Simulation summary

Crystal, Method, Remark, "Thermal conductivity (Allen-Feldman, 300 K) [W/m·K]", Heat diffusivity at 300 K [mm²/s]
amorphous Sn47Ga25Zn23In5 oxide, r2SCAN+rVV10, a learned potential made the glass; this method failed its lab check; its conductivities tend to be low, 0.828, 0.324
glassy In0.65Ge0.22Hf0.13O1.68, r2SCAN+rVV10, a learned potential made the glass; this method failed its lab check; its conductivities tend to be low, 0.740, 0.304
glassy Nb0.63Si0.24La0.13O2.25, r2SCAN+rVV10, a learned potential made the glass; this method failed its lab check; its conductivities tend to be low, 0.658, 0.330
glassy Si0.55Ca0.2Zr0.17B0.08O1.76, r2SCAN+rVV10, a learned potential made the glass; this method failed its lab check; its conductivities tend to be low, 0.739, 0.384
"glassy Se-As (40 at.% As, balance Se)", r2SCAN+rVV10, a learned potential made the glass; this method failed its lab check; its conductivities tend to be low, 0.149, 0.111
glassy Sn0.68Zn0.14Hf0.12Ge0.06O1.86, r2SCAN+rVV10, a learned potential made the glass; this method failed its lab check; its conductivities tend to be low, 0.802, 0.323
glassy La0.64Sr0.36O1.32, r2SCAN+rVV10, a learned potential made the glass; this method failed its lab check; its conductivities tend to be low, 0.683, 0.350
glassy La0.5Hf0.4Bi0.1O1.7, r2SCAN+rVV10, a learned potential made the glass; this method failed its lab check; its conductivities tend to be low, 0.714, 0.320
amorphous In91Hf9 oxide, r2SCAN+rVV10, a learned potential made the glass; this method failed its lab check; its conductivities tend to be low, 0.822, 0.326
glassy Y0.35Si0.3B0.27Al0.08O1.65, r2SCAN+rVV10, a learned potential made the glass; this method failed its lab check; its conductivities tend to be low, 0.744, 0.343
glassy Sb0.39S0.34Se0.27, r2SCAN+rVV10, a learned potential made the glass; this method failed its lab check; its conductivities tend to be low, 0.181, 0.132
glassy Se0.42Ge0.34Ga0.24, r2SCAN+rVV10, a learned potential made the glass; this method failed its lab check; its conductivities tend to be low, 0.258, 0.165
glassy indium tungsten oxide (W/(In+W) = 0.09), r2SCAN+rVV10, a learned potential made the glass; this method failed its lab check; its conductivities tend to be low, 0.757, 0.307
amorphous Si70Ba20Y10 oxynitride with 16% N, r2SCAN+rVV10, a learned potential made the glass; this method failed its lab check; its conductivities tend to be low, 0.645, 0.349
amorphous Si61B33H6 at 2.066 g/cm³, r2SCAN+rVV10, a learned potential made the glass; this method failed its lab check; its conductivities tend to be low, 0.622, 0.358
"an amorphous solid of 5.0% H, 53.5% N, 41.5% Si by atoms, at 2.8 g/cm³", r2SCAN+rVV10, a learned potential made the glass; this method failed its lab check; its conductivities tend to be low, 1.37, 0.683
glassy Si0.61Al0.27B0.12O1.8, r2SCAN+rVV10, a learned potential made the glass; this method failed its lab check; its conductivities tend to be low, 0.890, 0.508